r2SCAN+DMFT at 600 K, paramagnetic, from the conductivity under 0.5 eV run on LaMn (Pm-3m), double counting: following, bands: r2scan, kelvin: 600, wavelength: 5000 finished: plasma energy ħω_p from σ_1(ω) below 0.5 eV in dynamical mean-field theory = 3.84 eV
r2SCAN+DMFT at 600 K with a fixed double counting, paramagnetic, from the conductivity under 0.5 eV run on MnOs (Pmma) finished: plasma energy ħω_p from σ_1(ω) below 0.5 eV in dynamical mean-field theory = 5.94 eV
r2SCAN+DMFT at 600 K with no U on the anions, paramagnetic, from the conductivity under 0.5 eV run on GaTi8N4 (I4/m) finished: plasma energy ħω_p from σ_1(ω) below 0.5 eV in dynamical mean-field theory = 3.54 eV